{"compound": "Au2Ca2PSb", "space_group": "P3m1", "system": "at 4 GPa", "method": "DFT-HSE06", "lowest optical phonon at the zone centre (negative if imaginary) [cm⁻¹]": 57.54}
{"compound": "AuSr2P", "space_group": "R-3m", "method": "PET-OMAD-S (machine-learned potential)", "lowest optical phonon at the zone centre (negative if imaginary) [cm⁻¹]": 67.24}